{"formula": "TiTa2Mo6 intermetallic", "sg": "P-31m", "xc": "r2SCAN+SOC", "remark": "doubtful: it includes the strain energy of another functional's geometry", "E_form [eV per atom]": -0.12}
{"formula": "Ru3Ni2Cu intermetallic", "sg": "P4mm", "case": "-1.5% equibiaxial strain in (001)", "xc": "DFT (LDA)", "electronic DOS in a window of about ±0.2 eV centered on the Fermi energy [states/eV per atom]": 1.232}
{"formula": "Sr3CaAg4 intermetallic", "sg": "P4/mmm", "case": "Cd on the Ag site, substitution level 1/16", "xc": "DFT (r2SCAN)", "energy of substitution [eV]": -0.13}
{"formula": "Mg4V2O9", "sg": "P-3c1", "xc": "r2SCAN+U", "r2SCAN+U phonon thermal conductivity in the a direction at 300 K from Boltzmann transport theory [W/mK]": 5.15, "lattice contribution to the thermal conductivity along b at 300 K (Peierls–Boltzmann equation, r2SCAN with a Hubbard U correction) [W/mK]": 5.15, "c-axis lattice thermal conductivity at 300 K from the Boltzmann transport equation with r2SCAN+U [W/mK]": 5.64, "largest eigenvalue of κ_lat (r2SCAN+U, phonon BTE, T = 300 K) [W/mK]": 5.64, "phonon mean free path at 50% cumulative lattice thermal conductivity at 300 K (BTE, r2SCAN+U) [nm]": 31.3, "directionally averaged isotopically pure lattice thermal conductivity κ_lat at 300 K from the Boltzmann transport equation with r²SCAN+U [W/mK]": 5.37}
{"formula": "SbTeSe4", "sg": "P2/m", "xc": "r2SCAN+rVV10, from the Fermi surface", "mean intraband plasma frequency [eV]": 2.62}
{"formula": "junction between In0.125Al0.875As0.5P0.5 and Al0.75Ga0.25As0.375P0.625 on GaAs(001)", "xc": "HSE06+SOC", "conduction band offset Ec(Al0.75Ga0.25As0.375P0.625) − Ec(In0.125Al0.875As0.5P0.5) [eV]": -0.025, "valence band offset Ev(In0.125Al0.875As0.5P0.5) − Ev(Al0.75Ga0.25As0.375P0.625) [eV]": -0.056, "calculated energy gap of In0.125Al0.875As0.5P0.5 [eV]": 1.953, "calculated energy gap of Al0.75Ga0.25As0.375P0.625 [eV]": 1.872}
{"formula": "strontium scandium sulfide SrSc2S4", "sg": "Pnma", "case": "electron transport", "xc": "HSE06+SOC", "(PF/τ)_max (900 K, abs(S) ≥ 100 μV/K) [×10¹⁰ W/(m K² s)]": 19}
{"formula": "sodium thallium rhodium oxide Na2TlRhO4", "sg": "P2/m", "xc": "DFT (r2SCAN)", "electric field gradient Vzz at Tl [×10²¹ V/m²]": 18.1, "Tl quadrupolar asymmetry parameter ηQ": 0.53, "electric field gradient Vzz at Rh [×10²¹ V/m²]": -4.82, "Rh quadrupolar asymmetry parameter ηQ": 0.21}
{"formula": "scandium manganese copper silicide Sc2MnCuSi4", "sg": "Amm2", "case": "under biaxial strain of +2.4% in the (001) plane, other dimensions fixed", "xc": "BEEF-vdW", "electronic DOS in a window of about ±0.2 eV centered on the Fermi energy [states/eV per atom]": 0.526, "ΔE vs. the undeformed cell [meV atom⁻¹]": 16.64, "average in-plane stress (tensile positive) [GPa]": 7.368}
{"formula": "CaAg2In intermetallic", "sg": "P4/mmm", "xc": "DFT (LDA)", "atomic volume [A^3/atom]": 20.5}
{"formula": "SbCrF6", "sg": "R-3", "xc": "TM", "magnetic moment [Bohr magnetons per atom]": 0.38}
{"formula": "yttrium bismuth oxide Y3BiO3", "sg": "C2/m", "xc": "r2SCAN shifted to the HSE06 gap", "nb(589 nm)": 2.83, "refractive index at 589 nm in a direction 14° from the a axis": 3.07, "n(589 nm) at 42° from c": 3.50}
{"formula": "sodium thallium iodide Na4TlI5", "sg": "Immm", "xc": "DFT (r2SCAN)", "calculated minimum direct band gap [eV]": 3.547}
{"formula": "SnCuAsSe3", "sg": "P21/m", "xc": "DFT (r2SCAN)", "electric field gradient Vzz at As [×10²¹ V/m²]": -6.75, "As quadrupolar asymmetry parameter ηQ": 0.09, "As NQCC (absolute value) [MHz]": 50.8, "highest NQR transition frequency for As [MHz]": 25.4}
{"formula": "Li4P2O7", "sg": "P21/c", "xc": "DFT (r2SCAN)", "shear modulus [GPa]": 33.2, "Young's modulus E [GPa]": 84.2, "Poisson coefficient": 0.27, "mass density [g/cm³]": 2.37, "B [GPa]": 59.2, "AU": 0.39}
{"formula": "Ca2AuZn", "sg": "Amm2", "xc": "DFT (r2SCAN)", "bare conduction-electron plasma energy Ep [eV]": 4.57, "lowest principal unscreened plasma frequency [eV]": 3.62, "energy of the lowest plasmon mode [eV]": 4.11, "transparency bandwidth above the plasmon resonance [eV]": 0.00, "−ε′/ε″ (633 nm)": 1.5, "total solar absorptance of an opaque surface [%]": 30}
{"formula": "molybdenum phosphide MoP", "sg": "P3m1", "case": "W on the Mo site, substitution level 1/18", "xc": "DFT-PBEsol", "energy of substitution [eV]": 0.50}
{"formula": "Sr(VO)2(AsO4)2", "sg": "P212121", "xc": "r2SCAN+U shifted to the HSE06 gap", "refractive index na at 589 nm": 2.09, "nb(589 nm)": 1.95, "real part of the refractive index for E ∥ c at 589 nm": 1.96}
{"formula": "WBa3Rb5Sb3O16", "sg": "P1", "xc": "DFT (r2SCAN)", "calculated Eg [eV]": 3.72}
{"formula": "Mo(110) on Ga2O3(11−20) (corundum structure)", "xc": "r2SCAN+rVV10 with HSE06 band edges", "n-type Schottky barrier [eV]": 0.16}
{"formula": "layered perovskite In2La2BaO7", "case": "In monovacancy", "xc": "r2SCAN with HSE06 band edges", "ε(+3/+2) − Ev [eV]": 0.46, "Ec − ε(+3/+2) [eV]": 3.62, "ε(+2/+1) − Ev [eV]": 0.62, "Ec − ε(+2/+1) [eV]": 3.46, "ε(+1/0) − Ev [eV]": 1.05, "Ec − ε(+1/0) [eV]": 3.03}
{"formula": "TiHg2Cu3 intermetallic", "sg": "P-3m1", "xc": "DFT-PBEsol", "E_form [eV per atom]": 0.05}
{"formula": "sodium magnesium iron hydride Na2Mg2FeH8", "sg": "Pbam", "xc": "DFT (r2SCAN)", "remark": "without LO-TO splitting", "highest-frequency Γ mode without LO–TO splitting [cm-1]": 1841}
{"formula": "strontium vanadium nitride Sr2VN3", "sg": "C2/c", "case": "holes in the valence band", "xc": "r2SCAN+SOC", "thermopower S with 1e+18 carriers/cm³ at 900 K [μV K⁻¹]": 757, "thermopower S with 1e+19 carriers/cm³ at 900 K [μV K⁻¹]": 559, "thermopower S with 1e+20 carriers/cm³ at 900 K [μV K⁻¹]": 361, "thermopower S with 1e+21 carriers/cm³ at 900 K [μV K⁻¹]": 170}
{"formula": "Y8Ge3Se3S", "sg": "R-3m", "xc": "r2SCAN+rVV10", "mean Bader charge on yttrium atoms [e]": 1.61, "mean Bader charge on germanium atoms [e]": -2.19, "mean Bader charge on selenium atoms [e]": -1.56, "mean Bader charge on sulfur atoms [e]": -1.59}
{"formula": "Y2Cu3 intermetallic", "sg": "Cmcm", "xc": "DFT (r2SCAN)", "optical dielectric constant (real part, 633 nm)": -12, "Im(ε) at 633 nm": 9.1}
{"formula": "LaYPt2Ge4", "sg": "Immm", "xc": "DFT (r2SCAN)", "interband part of Im ε(ω) at a photon energy of 0.5 eV": 34, "interband part of Im ε(ω) at a photon energy of 0.75 eV": 28, "interband part of Im ε(ω) at a photon energy of 1 eV": 16, "interband part of Im ε(ω) at a photon energy of 1.25 eV": 18, "interband part of Im ε(ω) at a photon energy of 1.5 eV": 19, "interband part of Im ε(ω) at a photon energy of 2 eV": 18}
{"formula": "monoclinic HfO2", "sg": "P21/c", "case": "complex of Sc on the Hf site and Si on the Hf site", "xc": "hybrid DFT (HSE06)", "remark": "some electrons of Sc_Hf–Si_Hf(-3) may be the host's own; shallow levels aren't counted", "lower limit of the stable charge-state range [e]": -3}
{"formula": "FrFe2Cl7", "sg": "P-1", "xc": "r2SCAN+U", "atomic volume [A^3/atom]": 29.8}
{"formula": "barium lanthanum iridium oxide Ba2LaIrO6", "sg": "Fm-3m", "xc": "DFT (r2SCAN)", "DOS at the Fermi level (SOC included) [per eV per atom]": 0.26}
{"formula": "Lu(HSeO3)(SeO3)·2H2O", "sg": "P212121", "xc": "r2SCAN+rVV10", "m*e (∥ layers) [m_e]": 6.0, "DOS effective mass md* of the conduction band [m_e]": 12, "effective density of states for electrons at T = 300 K [cm⁻³]": 1e+21, "CB1–CB2 separation [eV]": 0.00, "hole effective mass mp* [m_e]": 6.0, "hole eff. mass (in-plane) [m_e]": 4.2}
{"formula": "Ta3Ir5 intermetallic", "sg": "Cmmm", "xc": "DFT (r2SCAN)", "single-crystal elastic constant C11 [GPa]": 524, "single-crystal elastic constant C12 [GPa]": 213, "single-crystal elastic constant C13 [GPa]": 244, "single-crystal elastic constant C22 [GPa]": 438, "single-crystal elastic constant C23 [GPa]": 242, "single-crystal elastic constant C33 [GPa]": 441}